Computed values

Crystal  Space group  System  Functional  Relative resistivity variation (assumed scattering rate 1/τ → 0.1/τ) [%]  κel (DMFT, PM phase, T = 600 K) [W/m-K]
Ni2CuO4  Fd-3m  double counting: fixed, bands: r2scan, kelvin: 600  r²SCAN+DMFT at 600 K with a fixed double counting  42  6.4